W2CoPd4Cu (P4/mmm) / PBEsol+DMFT / maximum long-time d-shell magnetic moment in the paramagnetic phase: 0.410 μB / maximum instantaneous local moment of a d shell: 1.517 μB / ratio of the quasiparticle effective mass to the band mass: 1.105